formula & space group & case & method & result \\
\hline
triclinic indium molybdenum oxide (InMoO$_3$) & No. 2 & - & r2SCAN+U & energy of formation -1.7 eV/atom \\
rutile GeO$_2$ & No. 136 & defect pair of Al replacing Ge and a vacancy on the O sublattice & HSE & metastable transition level above valence band (+1/0) 3.14 eV; metastable transition level below conduction band (+1/0) 0.60 eV; metastable transition level above valence band (0/-1) 2.75 eV; metastable transition level below conduction band (0/-1) 0.99 eV \\
cubic lithium iron oxide (LiFeO$_2$) & No. 227 & - & r2SCAN+U & volume 9 Å³/atom \\
MgTi3N4 & Pm-3m & - & r²SCAN & energy of formation -1.7 eV/atom \\
orthorhombic niobium phosphide (Nb$_3$P$_4$) & No. 71 & - & GGA-PBEsol & energy of formation -0.4 eV/atom \\
triclinic Ag$_8$TeSe$_3$ & No. 1 & - & r²SCAN & volume 21 Å³/atom \\
triclinic C$_{19}$H$_{31}$ClN$_2$O & No. 1 & - & HSE & calculated band gap 5.7 eV \\
rhombohedral calcium yttrium zirconium oxide (CaY$_2$ZrO$_6$) & No. 146 & Ca-on-Y antisite defect, site 3a at 0 0 0.72 & r2SCAN with HSE06 band edges & zero phonon line (electron capture at charge 0) 5.07 eV; relaxation energy (electron capture at charge 0) 1.04 eV; mean phonon energy (electron capture at charge 0) 52 meV; lower bound on the Huang Rhys factor (electron capture at charge 0) 19.9; classical barrier to nonradiative capture (electron capture at charge 0) 3.89 eV; emission peak if radiative (electron capture at charge 0) 4.03 eV \\
trigonal Zn$_5$Te$_4$Se & No. 156 & - & r2SCAN+rVV10 with the gap of HSE06, with independent particles & highest principal refractive index at 1550 nm 2.73 \\
BaZrTeO6 & P-31c & - & r2SCAN shifted to the HSE06 gap & refractive index at long wavelengths 1.82; electronic permittivity 3.32; refractive index at 589 nm 1.85; birefringence at long wavelengths 0.072; birefringence at 589 nm 0.080; Abbe number 42 \\
Zr2N2O & I4/mmm & (100) surface, 10.0 Å film & GGA-PBEsol & surface energy 1.1 J/m2 \\
monoclinic cesium beryllium oxide (Cs$_2$BeO$_2$) & No. 14 & - & r²SCAN & distance to the next valence band 0.00 eV \\
tetragonal La-Cr-Al compound LaCrAl$_5$ & No. 123 & - & r²SCAN & elastic constant (C11) 146 GPa; elastic constant (C12) 11.9 GPa; elastic constant (C13) 47.4 GPa; elastic constant (C33) 135 GPa; elastic constant (C44) 60.6 GPa; elastic constant (C66) 39.1 GPa \\
rhombohedral yttrium indium selenide (YInSe$_3$) & No. 160 & - & r2SCAN+rVV10 shifted to the HSE06 gap & refractive index at 589 nm (across c) 2.78; refractive index at 589 nm (along c) 2.98 \\
tetragonal Ru-Pt compound Ru$_7$Pt & No. 123 & - & SevenNet-0 (machine-learned potential) & lowest optical phonon at the zone centre (negative if imaginary) -130.8 cm⁻¹ \\
monoclinic Y-Au compound YAu$_5$ & No. 8 & - & r²SCAN & absorption of a small sphere in water (400 to 700 nm) 18 μm²/μm³; absorption of a small sphere in water (700 to 1350 nm) 6.4 μm²/μm³ \\